DFT results

| Compound | Space group | Method | Unit cell volume [Å³] | Number of formula units Z |
|---|---|---|---|---|
| monoclinic double perovskite Sr<sub>2</sub>CrSbO<sub>6</sub> | C2/m | DFT-HSE06 | 243.2 | 2 |